First-principles data

Q: What does r2SCAN with HSE06 band edges give for a Cl substitutional on O (Cl_O) in alpha-AgI3O8 (Wyckoff position 4c at (0.08, 0.25, 0.41))?
A: The transition level ε(-1/+1) measured from the VBM is 1.94 eV and the transition level ε(-1/+1) measured down from the CBM is 1.79 eV.

Task: estimate the PBEsol+U result for BaV3(BO3)4 in P1.
Answer: maximum longitudinal piezoelectric modulus e 1.01 C/m², piezoelectric coefficient d33 maximized over crystal orientation 6.3 pC/N, largest shear piezoelectric strain coefficient 13.9 pC/N, magnitude of the piezoelectric charge constant under hydrostatic pressure 4.8 pC/N, max. longitudinal piezo voltage constant g 40.9 mV m/N and highest thickness coupling coefficient k_t² 3.1 %

Q: What does HSE06 hybrid DFT give for a bixbyite thulium(III) oxide(110) slab (terminated by TmO2 over O, 2 Tm, O, TmO2, Tm, 3 O, 2 Tm, 3 O, Tm, TmO2, O, 2 Tm, O, TmO2, Tm and 3 O, from the bulk band edges) (remark: 4f levels left out)?
A: The surface IP is 6.14 eV.

Task: estimate the r2SCAN+U result for La2CoScO6 in Fm-3m (remark: has imaginary modes).
Answer: electronic part of the relative permittivity (εel) 5.61, RI 2.37, birefringence 0.000, electronic zero-frequency reflectivity R(0) 0.165, high-frequency polarizability α∞ 17.2 Å³ per formula unit and highest infrared-active longitudinal optical mode frequency 763 cm⁻¹

Q: What does r2SCAN+rVV10 give for a RbTmS2(10-14) slab in R-3m (terminated by S over RbTm) (remark: 4f levels left out)?
A: The mean in-plane tensile surface stress is 0.6 N/m.

Task: estimate the r2SCAN meta-GGA result for ScMgGaSn in Pmmm.
Answer: ρλ along the worst axis 13.2 ×10⁻¹⁶ Ω m²

Task: estimate the r2SCAN shifted to the HSE06 gap result for Na6PdF8 in Fm-3m.
Answer: refractive index in the long-wavelength limit 1.41, electronic part of the relative permittivity (εel) 1.98, refractive index at 589 nm 1.42, Abbe number (νd) 54, direct absorption onset at α = 1 μm⁻¹ 4.12 eV and calculated absorption onset relative to the band gap 0.12 eV

Task: estimate the r2SCAN meta-GGA result for W2Rh3Ir3 in P-6m2.
Answer: shear modulus μ 178 GPa, elastic modulus (E) 457 GPa, Poisson's ratio ν 0.28, mass per unit volume 18.3 g/cm^3, bulk modulus of elasticity 348 GPa and AU 0.08